Computed values

| crystal | symmetry | case | theory | result |
|---|---|---|---|---|
| ZnCd4Te5 | R3m, No. 160 | F_Te, Wyckoff position 3a at (0, 0, 0.15), chemical potentials most favourable to the defect | r²SCAN+rVV10 with HSE06 band edges | charge-state +1 formation energy (EF at the VB maximum) 0.54 eV; charge-state -1 formation energy (EF at the VB maximum) 2.99 eV |
| SnCdCu2Se2S2 | C2, No. 5 | In_Cd, defect formation energy minimized over growth conditions | r²SCAN with HSE06 band edges | charge-state +1 formation energy (EF at the VB maximum) -0.33 eV; charge-state 0 formation energy (EF at the VB maximum) 0.52 eV |